{"compound": "orthorhombic ordered K1.5Na1.5NO4", "space_group": "Pbcn", "method": "r2SCAN meta-GGA", "unit cell volume [Å³]": 810.9, "number of atoms in the cell": 64, "volume per atom [Å³]": 12.67}
{"compound": "monoclinic AgCuCdGeSe2S2", "space_group": "C2", "method": "HSE06 hybrid DFT", "unit cell volume (16 atoms) [Å³]": 371.4}
{"compound": "tetragonal Ag2FeCuAs2O8", "space_group": "P-4", "method": "HSE06 hybrid DFT", "remark": "doubtful: it relaxed to a cell whose proportions differ from the given one's by over 8%", "unit cell volume (Z = 1) [Å³]": 210.0}
{"compound": "monoclinic Zn4PSeSCl", "space_group": "Pc", "method": "HSE06 hybrid DFT", "unit cell volume [Å³]": 353.1, "number of atoms in the cell": 16, "volume per atom [Å³]": 22.07}
{"compound": "rhombohedral Ba2CoSn", "space_group": "R3m", "method": "PET-OMat-S (machine-learned potential)", "unit cell volume (hexagonal axes, Z = 3) [Å³]": 480.7}
{"compound": "rhombohedral ScRh2Ga4", "space_group": "R-3m", "method": "r2SCAN meta-GGA", "unit cell volume (hexagonal axes, Z = 3) [Å³]": 334.0, "volume per atom [Å³]": 15.91}
{"compound": "hexagonal GaSe", "space_group": "P-6m2", "method": "SevenNet-l3i5+D3(BJ) (machine-learned potential)", "unit cell volume [Å³]": 196.3, "number of atoms in the cell": 8}
{"compound": "rhombohedral BaSrBiAsO6", "space_group": "R3", "method": "PET-OMat-S (machine-learned potential)", "unit cell volume (hexagonal axes, Z = 3) [Å³]": 439.1, "volume per atom [Å³]": 14.64}